DFT (r2SCAN) predicts that CsNa2Cu3As2 (R-3m, no. 166) has a mean Bader atomic volume of cesium of 40.8 Å^3, a mean Bader atomic volume of sodium of 10.6 Å^3, a mean Bader atomic volume of copper of 18.4 Å^3 and a mean Bader atomic volume of arsenic of 38.1 Å^3.

hybrid DFT (HSE06) gives MgLuAlO4 (Imma, no. 74) a lowest zone-centre optic mode frequency (negative when imaginary) of 76.83 cm^-1.

DFT (r2SCAN) gives NaLiCuF4 (Imma) a hole effective mass along the b axis of 1.7 mₑ.

r²SCAN+U gives Sr3LaAgMn2O9 (I4mm) a ρ_calc of 6.02 g cm⁻³, an energy relative to competing phases of 61 meV atom⁻¹ and a Fermi-level density of states of 0.04 per eV per atom.

EAM (force field) gives Ta8Al (I4/mmm, no. 139) (+1% (001) biaxial strain, out-of-plane dimension fixed) a lowest zone-centre optic mode frequency (negative when imaginary) of 68.72 cm^-1.

DFT (r2SCAN) predicts that Pa3P4 (I-43d, no. 220) has a Pa 6d PDOS per atom integrated over occupied states of 3.0, a Pa 5f PDOS per atom integrated over occupied states of 1.7, an occupied Pa 5f band centre relative to EF of -1.51 eV, a P 3p PDOS per atom integrated over occupied states of 3.3 and an occupied P 3p band centre relative to EF of -3.22 eV.

DFT (r2SCAN) gives W2GaC (P63/mmc, no. 194) a calculated electronic band gap of 0.00 eV.

DFT (PBEsol) gives the neutral point defect v_{Ga} in VZn2Ga (P4/mmm, no. 123) (periodic cell with 32 atoms) a N(E) within ~0.4 eV of EF of 0.439 states/eV per atom.

r²SCAN+U gives MnUF6·3H2O (C2/c) a single-crystal elastic constant C44 of 19.4 GPa, a single-crystal elastic constant C55 of 33.4 GPa, a single-crystal elastic constant C66 of 25.6 GPa, a single-crystal elastic constant C15 of -0.5 GPa, a single-crystal elastic constant C25 of 4.6 GPa and a single-crystal elastic constant C35 of 2.6 GPa.

DFT (r2SCAN) gives MgCo3B2 (P6422) a bulk modulus of 198 GPa.

DFT (r2SCAN) predicts that BiCr2O5 (P212121, no. 19) has a μ₀M (noncollinearity allowed) of 0.00 T and a net magnetic moment per magnetic atom with unconstrained spin directions of 0.00 Bohr magnetons.

DFT (r2SCAN) gives Ni2PdZn8 (C2/m, no. 12) a single-crystal elastic constant C46 of 8.4 GPa.